Calculated properties

LAK run on tetragonal Cd3PbS4 (I-42m) (remark: doubtful: it includes the strain energy of another functional's geometry) finished: formation energy = -0.8 eV per atom
DFT (r2SCAN) run on MnCo6As4 (P-6m2) finished: formation energy = -0.1 eV per atom
BEEF-vdW run on Sr2BN2Br (R-3m) finished: formation energy = -1.5 eV per atom
BEEF-vdW run on hexagonal C2Hf4PSi (P-6m2) finished: formation energy = -1.0 eV per atom
DFT (LDA) run on tetragonal FePtRu (I4mm) (remark: not the ground state; doubtful: it includes the strain energy of another functional's geometry) finished: formation energy = 0.0 eV per atom
r2SCAN+rVV10 run on monoclinic Ba6Br5Ga (C2/m) finished: formation energy = -1.7 eV per atom
DFT (r2SCAN) run on monoclinic CuLiPuS3 (P21/m) finished: formation energy = -1.4 eV per atom
DFT (r2SCAN) run on orthorhombic FMoO2 (Imma) finished: formation energy = -2.4 eV per atom